First-principles data

Within r²SCAN, Mg17Al12 (space group I-43m) is found to have a conventional cell volume (58 atoms) of 1139 Å³.
Within r²SCAN, cubic RbNiF3 (space group Pm-3m) is found to have a cell volume of 66.88 Å³ and a number of atoms in the cell of 5.